Calculated properties

Calculations on nitrogen-site arsenic (As_N) in wurtzite aluminum nitride with DFT-HSE06 (remark: As_N can rearrange into a lower defect) yield a net spin moment (charge +3) of 1 μB, a net spin moment (charge +1) of 1 μB and a net spin moment (charge 0) of 0 μB.
Calculations on trigonal ordered Si0.5Ge0.5 (P3m1, trigonal) with PET-OMat-S (machine-learned potential) yield a formation energy of 0.03 eV per atom.
Calculations on magnesium-site lithium (Li_Mg) in cubic ordered Mg0.25Cd0.75Te (P-43m, cubic) (in the growth regime where the defect forms most readily) with r2SCAN+rVV10 with HSE06 band edges (remark: further charges may be stable) yield a formation energy with Fermi level in mid gap of 0.22 eV.
Calculations on CaCu6O8 (Fm-3m) with DFT-r2SCAN yield a bulk modulus of 141 GPa.